First-principles data

α-K₂AgF₄ / GGA-PBE / unit cell volume (28 atoms): 518.3 Å³ / volume per atom: 18.51 Å³
MoPt2-type VNi₂ / r²SCAN / unit cell volume: 66.54 Å³ / number of atoms in the cell: 6
HfPtSe₃Te in P3m1, #156 / optB88-vdW / unit cell volume (Z = 1): 154.9 Å³
SnCd₃Se₂Te₂ in P4mm, #99 / rev-vdW-DF2 / unit cell volume (8 atoms): 212.9 Å³
ErCoSi₂ in Cmcm, #63 / GGA-PBEsol / unit cell volume: 250.9 Å³ / number of atoms in the cell: 16
Sr₃Mg₂As₄ in C2/m, #12 / GGA-PBEsol / unit cell volume: 464.7 Å³ / number of atoms in the cell: 18
Ba₂As₆O₁₁ in P-1, #2 / r²SCAN / unit cell volume (Z = 2): 643.0 Å³ / volume per atom: 16.92 Å³
SrBi₂Sb₂O₉ in I4/mmm, #139 / r²SCAN / unit cell volume (28 atoms): 372.7 Å³